{"compound": "BaSn(BO3)2", "space_group": "R-3", "method": "r²SCAN", "highest polar longitudinal frequency [cm-1]": 1383}
{"compound": "Gd3CuO6", "space_group": "P-1", "method": "r2SCAN and HSE06", "highest polar longitudinal frequency [cm-1]": 677}